Calculated properties

Formula & Space group & Case & Method & Remark & Result \\
\hline
LuIr3B2 & P6/mmm & (11-21)-oriented surface, outermost layer half a layer of Ir, subsurface LuIr2B2 & r2SCAN meta-GGA & - & vertical relaxation of surface iridium (negative towards the centre of the slab) -0.56 angstrom \\
β-Al0.5In0.5GaO3/β-AlIn0.5Ga0.5O3 heterojunction on β-Ga2O3(001) & - & - & a dielectric-dependent hybrid + spin-orbit coupling & - & ΔE_c (β-AlIn0.5Ga0.5O3 relative to β-Al0.5In0.5GaO3) 0.172 eV; theoretical band gap E_g of β-Al0.5In0.5GaO3 4.81 eV; theoretical band gap E_g of β-AlIn0.5Ga0.5O3 5.14 eV \\
YGaAl & C2/m & - & r2SCAN meta-GGA & - & imaginary dielectric function ε_2 (interband only) at 0.5 eV 51; imaginary dielectric function ε_2 (interband only) at 0.75 eV 38; imaginary dielectric function ε_2 (interband only) at 1 eV 28; imaginary dielectric function ε_2 (interband only) at 1.25 eV 25; imaginary dielectric function ε_2 (interband only) at 1.5 eV 24; imaginary dielectric function ε_2 (interband only) at 2 eV 19 \\
Hg5Zn2Se7 & I-4m2 & - & r2SCAN meta-GGA & - & E_form -0.41 eV/atom \\
Zr6RhBi2 & P-62m & (0001)-oriented surface, outermost layer Zr3Bi2, subsurface Zr3Rh & r2SCAN meta-GGA & - & work function Φ 3.75 eV \\
LiLaO2 & P2_1/c & holes in the valence band & HSE06 + spin-orbit coupling & - & thermopower S with 1e+18 carriers/cm³ at room temperature 636 μV K⁻¹; thermopower S with 1e+19 carriers/cm³ at room temperature 438 μV K⁻¹; thermopower S with 1e+20 carriers/cm³ at room temperature 246 μV K⁻¹; thermopower S with 1e+21 carriers/cm³ at room temperature 91 μV K⁻¹ \\
MnSn2O2Cl2 & - & Te substitutional on Cl in a sheet, 1 in 10 & HSE12 & not the ground state; doubtful: the step to a band edge, which was taken from another method's bands, may not hold here & theoretical widest band gap in the vicinity of the Fermi level 2.324 eV \\
Ag3CuAl4 & P4/mmm & - & HSE06 hybrid DFT & - & density of states within about 0.2 eV of the Fermi energy 0.314 states/eV per atom \\